First-principles data

ab initio molecular dynamics (r2SCAN, at a learned potential's melting point) predicts that SrPd [Cmcm] (temperature: melting, phases: both) has a latent heat of fusion (AIMD) of 25.0 kJ/mol, a volume change on melting from ab initio molecular dynamics of 3.5 %, a mass density of the liquid phase from first-principles molecular dynamics at the computed melting point of 5.37 g/cm^3, an AIMD mean atomic diffusivity in the liquid at the calculated Tm of 0.9 10⁻⁵ cm²/s, a liquid-phase Fermi-level DOS from first-principles molecular dynamics at the computed melting point of 0.43 per eV and atom and a volume of the solid at the calculated melting point from ab initio molecular dynamics of 29.00 Å³/atom. ab initio molecular dynamics (r2SCAN, at a learned potential's melting point) predicts that the Zr-Zn compound Zr3Zn11 [Immm, #71] has a latent heat of fusion (AIMD) of 182 kJ/mol, a volume expansion on melting ΔV/Vs of 4.4 %, a volume of the solid at the calculated melting point from ab initio molecular dynamics of 16.69 Å³/atom, a mass density of the liquid phase from first-principles molecular dynamics at the computed melting point of 6.76 g/cm^3, an AIMD mean atomic diffusivity in the liquid at the calculated Tm of 0.7 10⁻⁵ cm²/s and a liquid-phase Fermi-level DOS from first-principles molecular dynamics at the computed melting point of 0.48 per eV and atom. ab initio molecular dynamics (r2SCAN, at a learned potential's melting point) predicts that LaGe (lanthanum monogermanide) [Cmcm, #63] has a latent heat of fusion (AIMD) of 38.6 kJ/mol, a volume expansion on melting ΔV/Vs of 6.4 %, a volume of the solid at the calculated melting point from ab initio molecular dynamics of 29.21 Å³/atom, a mass density of the liquid phase from first-principles molecular dynamics at the computed melting point of 5.65 g/cm^3, an AIMD mean atomic diffusivity in the liquid at the calculated Tm of 1.3 10⁻⁵ cm²/s and a liquid-phase Fermi-level DOS from first-principles molecular dynamics at the computed melting point of 0.65 per eV and atom. ab initio molecular dynamics (r2SCAN, at a learned potential's melting point) predicts that BaAg2Ge2 [I4/mmm] has a latent heat of fusion (AIMD) of 91.5 kJ/mol, a volume expansion on melting ΔV/Vs of 10.1 %, a volume of the solid at the calculated melting point from ab initio molecular dynamics of 24.55 Å³/atom, a mass density of the liquid phase from first-principles molecular dynamics at the computed melting point of 6.12 g/cm^3, an AIMD mean atomic diffusivity in the liquid at the calculated Tm of 0.9 10⁻⁵ cm²/s and a liquid-phase Fermi-level DOS from first-principles molecular dynamics at the computed melting point of 0.38 per eV and atom. ab initio molecular dynamics (r2SCAN, at a learned potential's melting point) gives LaAu3Al4 [P4/mmm] (temperature: melting, phases: both) a latent heat of fusion (AIMD) of 193.6 kJ/mol, a volume expansion on melting ΔV/Vs of 3.2 %, a mass density of the liquid phase from first-principles molecular dynamics at the computed melting point of 8.06 g/cm^3, a liquid-phase Fermi-level DOS from first-principles molecular dynamics at the computed melting point of 0.42 per eV and atom and a volume of the solid at the calculated melting point from ab initio molecular dynamics of 20.90 Å³/atom. ab initio molecular dynamics (r2SCAN, at a learned potential's melting point) predicts that B2 LiTl has a latent heat of fusion (AIMD) of 18.4 kJ/mol, a volume expansion on melting ΔV/Vs of 9.3 %, a volume of the solid at the calculated melting point from ab initio molecular dynamics of 22.52 Å³/atom, a mass density of the liquid phase from first-principles molecular dynamics at the computed melting point of 7.13 g/cm^3 and a liquid-phase Fermi-level DOS from first-principles molecular dynamics at the computed melting point of 0.39 per eV and atom. ab initio molecular dynamics (r2SCAN, at a learned potential's melting point) predicts that C54 TiSi2 [Fddd] has a latent heat of fusion (AIMD) of 99.9 kJ/mol, a volume expansion on melting ΔV/Vs of 10.5 %, a volume of the solid at the calculated melting point from ab initio molecular dynamics of 15.07 Å³/atom, a mass density of the liquid phase from first-principles molecular dynamics at the computed melting point of 3.46 g/cm^3, an AIMD mean atomic diffusivity in the liquid at the calculated Tm of 3.1 10⁻⁵ cm²/s and a liquid-phase Fermi-level DOS from first-principles molecular dynamics at the computed melting point of 0.63 per eV and atom.